rhombohedral CrRh2Pd [R-3m, rhombohedral] by r²SCAN => magnetic moment per atom 0.00 μB/atom
trigonal C4H8F4MoN2O4Zn [P3121, trigonal] by r2SCAN+rVV10 shifted to the HSE06 gap => energy at which direct absorption first reaches 1 per micrometre 4.74 eV, computed energy difference ΔE (absorption onset minus band gap) 0.38 eV, energy at which direct absorption first reaches 10 per micrometre 5.44 eV, direct absorption coefficient at 589 nm 0.00 per μm, maximum theoretical PV efficiency for a 0.5-micrometer-thick absorber (direct absorption only) 0.0 %
MnS2 [P-3m1] by rVV10+SOC => electronic density of states near the Fermi level (within about 0.2 eV) 0.361 states/eV per atom, largest atomic spin magnetic moment 2.848 μ_B, maximum absolute m_orb over all atomic sites 0.002 μ_B [experiment: MnS2 (Pa-3): ordered moment = 5 μB (for Mn, 4.2 K)]
orthorhombic Ca2LaTaN4 [Pmn21, orthorhombic], conduction electrons by HSE06 + spin-orbit coupling => max. power factor/τ (T = 300 K) 5.4 ×10¹⁰ W/(m K² s), max. power factor/τ (T = 600 K) 16 ×10¹⁰ W/(m K² s), max. power factor/τ (T = 900 K) 32 ×10¹⁰ W/(m K² s)
orthorhombic Gd(SeO3)Cl [Pnma, orthorhombic], T = 300 K by r²SCAN => median MFP of heat-carrying phonons 17 nm, median phonon group velocity (heat-carrying modes) 2.2 km s⁻¹, median heat-carrier lifetime 5.9 ps
monoclinic (O2)SnF5 [C2, monoclinic] by r2SCAN+rVV10 => absolute local spin moment on O including SOC 0.29 μ_B, total ms (with SOC) 1.00 μB per formula unit
triclinic Nb4Ru5Ir [P-1, triclinic] by HSE (remark: doubtful: it includes the strain energy of another functional's geometry) => ΔEf -0.40 eV/atom
rhombohedral HgCd2NpO6 [R3, rhombohedral] by r²SCAN => electron eff. mass (ab plane) 1.9 m_e, c-axis electron effective mass 2.4 m_e
tetragonal LaSeS [P4/nmm, tetragonal] by r²SCAN => interband imaginary permittivity ε″ at 3 eV 2.0, interband imaginary permittivity ε″ at 5 eV 7.5
hexagonal Mg2AlB6 [P6/mmm, hexagonal] by r²SCAN => volume 9.1 Å^3/atom
Gd2H2BrCl3 [P3m1] by r2SCAN+rVV10 => mh (∥ ab) 2.5 m_e, effective hole mass along the crystallographic c axis 4.3 m_e
Ba2PtNiO6 [R-3m], on the lattice of Sr2PtNiO6 by OFR2 (remark: doubtful: the run may have ended in a false, metastable or unconverged electronic or spin state) => electronic density of states near the Fermi level (within about 0.2 eV) 0.883 states/eV per atom, degree of spin polarisation around EF -18.42 %, largest atomic spin magnetic moment 0.321 μ_B
tetragonal La4Cu2N [I4/mmm, tetragonal] by r²SCAN => average Bader volume of La 26.3 Å3, average Bader volume of Cu 31.6 Å3, average Bader volume of N 14.7 Å3
Ag5In [P-62m] by r²SCAN => unit-cell parameter a 5.082 Å, lattice parameter c 4.815 Å, mass per unit volume 10.09 g/cm³, ⟨dNN⟩ 2.929 Å
cubic Mn12RuSn3 [Im-3m, cubic] by r²SCAN => energy above the lowest-energy combination of other phases 15 meV/atom, N(EF) 0.50 per eV per atom
amorphous hafnium-silicon-oxygen (16.7 at.% Hf, 16.7 at.% Si and 66.7 at.% O), Zr incorporated on the Si site, averaged over sites by HSE (remark: this method failed its lab check; a learned potential made the glass; the carrier often lies away from the defect) => acceptor level (0/-) above Ev 5.39 eV, acceptor level (0/-) below Ec 0.55 eV
C7H7Cl5Ru [P-1] by r2SCAN+rVV10 => number of 4d electrons per ruthenium atom in filled states 6.6, occupied Ru 4d band center relative to the valence band maximum -1.74 eV, number of 2p electrons per carbon atom in filled states 3.0, number of 1s electrons per hydrogen atom in filled states 0.7, occupied H 1s band center relative to the valence band maximum -6.79 eV, number of 3p electrons per chlorine atom in filled states 5.2
rhombohedral SrNiBr6 [R-3m, rhombohedral] by DFT-LDA (remark: doubtful: it relaxed to a cell whose proportions differ from the given one's by over 8%) => electronic density of states near the Fermi level (within about 0.2 eV) 0.282 states/eV per atom, polycrystalline shear modulus in the Voigt-Reuss-Hill approximation 12.77 GPa, aggregate Young's modulus Y (VRH) 33.45 GPa, stiffness matrix element C11 32.72 GPa, stiffness matrix element C12 18.45 GPa, stiffness matrix element C13 33.14 GPa
cubic Ga4SbAs3 [P-43m, cubic], migration of the As interstitial, path: the easiest by HSE06 on a learned potential's paths => migration energy barrier 0.68 eV
Sr3MgAg2 [P4/mmm] by GGA-PBEsol => ΔEf -0.16 eV/atom
monoclinic Na3Ag2AuF6 [C2/m, monoclinic], -1.6% (001) biaxial strain by GGA-PBEsol => volume 14.6 Å^3/atom
trigonal SrMg2As2O8 [P-3, trigonal] by GGA-PBEsol => volume 15.7 Å^3/atom
amorphous Si91Ba9 oxide by r2SCAN+rVV10 (remark: a learned potential made the glass; this method failed its lab check; its conductivities tend to be low) => κAF at 300 K 0.835 W/(m·K), thermal diffusivity (300 K) 0.495 mm²/s
Bi2O(SeO4)2 [P-1] by r2SCAN shifted to the HSE06 gap => n∞ 1.98, electronic part of the relative permittivity (εel) 3.91, real part of the complex refractive index at 589 nm 2.02, optical anisotropy Δn in the long-wavelength limit 0.024, 589 nm birefringence 0.029, Abbe value 29
hexagonal BN(0001) on top of rhombohedral Te4O9(0001) by r2SCAN+rVV10 => work of separation (WoS) 0.33 J/m², minimum atom–atom distance between film and substrate 3.04 Å, interfacial dipole shift -0.16 eV
rhombohedral Nb2Cr3Al [R-3m, rhombohedral] by r²SCAN => Eliashberg coupling constant λ 0.31, relative contribution of the three lowest phonon branches to λ 31 %, SC transition temperature (Tc) 0.00 K, superconducting Tc from anisotropic theory 0.00 K, phonon-enhanced Sommerfeld coefficient 10 mJ/(K² mol of formula units), density of states at the Fermi level for both spins 0.54 per eV per atom
orthorhombic KYTiO4 [Pbcm, orthorhombic] by r²SCAN => c-axis electron effective mass 0.60 m_e, electron mass parallel to the b-axis 0.62 m_e
tetragonal Cs2PbCl4Br2 [I4/mmm, tetragonal] by r²SCAN => ΔEf -1.56 eV/atom
orthorhombic Ca3CrN4 [Pnma, orthorhombic] by r²SCAN => effective electron mass in the a direction 1.4 m_e, c-axis electron effective mass 2.0 m_e, electron mass parallel to the b-axis 2.7 m_e
hexagonal Y3NiPt2Zn3 [P-62m, hexagonal] by r²SCAN => phonon energy at which the cumulative resistivity at 77 K reaches 50% of its total 11 meV
orthorhombic NiPtZn2 [Pmmn, orthorhombic] by r²SCAN => ΔEf -0.43 eV/atom
monoclinic Ag2PdF7 [C2/c, monoclinic] by HSE => computed bandgap 1.21 eV